DFT results

When a gallium vacancy defect in Al3 As4 Ga1 (P-43m, no. 215) is calculated with r²SCAN with HSE06 band edges, the emission linewidth at 300 K for hole capture by the -2 charge state is 0.21 eV. When chalcophanite (ZnMn$_3$O$_7$·3H$_2$O) is calculated with HSE06, the computed direct band gap is 3.69 eV. We ran r²SCAN+rVV10 on Ag1 Dy1 Se3 Sr1 (P2$_1$/m, no. 11) and found that its b-axis hole mass m$_h$,b is 0.33 m₀, its hole effective mass at 5° from the normal to the bc plane is 2.1 m₀ and its hole effective mass at 5° from the c axis is 8.4 m₀. When Al on Mg's site in Mg3Te2Se (Cc) (site 4a at 0.01 0.24 0.52, in the growth that favours it most) is calculated with r²SCAN+rVV10 with HSE06 band edges, the defect formation enthalpy with the Fermi energy at midgap is 0.04 eV. We ran r2SCAN on Cu1 Ga2 S1 Se3 (P1, no. 1) and found that its worst-axis ρ$_{0λ}$ is 26.7 ×10⁻¹⁶ Ω m² and its spin polarization of the current is -21 %. When C4 Hf1 Sc5 (C2/m, no. 12) is calculated with r2SCAN, the elastic stiffness C11 is 268 GPa, the elastic stiffness C12 is 60.5 GPa, the elastic stiffness C13 is 49.1 GPa, the elastic stiffness C22 is 279 GPa, the elastic stiffness C23 is 50.3 GPa and the elastic stiffness C33 is 217 GPa. When a bromine substitutional on tellurium in In1 Si1 Te3 (C2/m, no. 12) (8j, frac. coords. 0.24 0.17 0.74) is calculated with HSE06 (remark: further charges may be stable), the (+/0) donor level above the valence band is 1.07 eV and the donor ionization energy (+/0) is 0.03 eV. When the (110) surface of Hf3MoRu2 (P4/mmm) (11.4 Å film) is calculated with r2SCAN, the DOS within ~0.2 eV of E$_F$ is 0.897 states/eV per atom. When Al1 In1 Sb2 (P-4m2, no. 115) is calculated with r²SCAN+rVV10, the magnitude of the Al quadrupole coupling constant is 1.49 MHz, the highest Al NQR frequency is 0.448 MHz, the electric field gradient V$_{zz}$ at Sb is -2.88 ×10²¹ V/m², the asymmetry parameter of the electric field gradient at Sb is 0.67, the magnitude of the Sb quadrupole coupling constant is 37.8 MHz and the highest Sb NQR frequency is 10.6 MHz. When Hg2 Sr5 (C2/c, no. 15) is calculated with PBEsol, the mean atomic volume is 41 Å3/atom. When TiRuPt2Si5 (P3m1) (-0.75% uniaxial strain along [0001]) is calculated with r2SCAN, the mean atomic volume is 16 Å3/atom. We ran HSE06 + spin-orbit coupling on hole carriers in Cd1 Mg2 Te5 Zn2 (I-4m2, no. 119) and found that its 600 K Seebeck coefficient when doped to 1e+18 carriers per cubic centimeter is 579 μV/K, its 600 K Seebeck coefficient when doped to 1e+19 carriers per cubic centimeter is 383 μV/K, its 600 K Seebeck coefficient when doped to 1e+20 carriers per cubic centimeter is 200 μV/K and its 600 K Seebeck coefficient when doped to 1e+21 carriers per cubic centimeter is 62 μV/K.